crystal & symmetry & method & remark & formation energy [eV/atom] \\
\hline
W$_2$MoAl$_4$Ge$_2$ & C2 & DFT (r2SCAN) & - & -0.14 \\
CsMgPuF$_6$ & Imma & DFT (r2SCAN) & - & -3.76 \\
RbNaBeCl$_4$ & P2$_1$/m & r²SCAN+rVV10 & - & -2.05 \\
KPb$_2$Cl$_5$ & P2$_1$/c & hybrid DFT (HSE06) & it relaxed far from the starting structure & -1.46 \\
Ba$_2$Ag$_3$InSn$_4$ & P$\bar{4}$m2 & DFT (r2SCAN) & - & -0.45 \\
CsNa2VO4 & I-42m & DFT (r2SCAN) & - & -2.33 \\
SrBiGaTiO$_6$ & R3 & r²SCAN+U & - & -2.59 \\
YbCu$_2$Si$_2$ & I4/mmm & DFT (r2SCAN) & - & -0.54 \\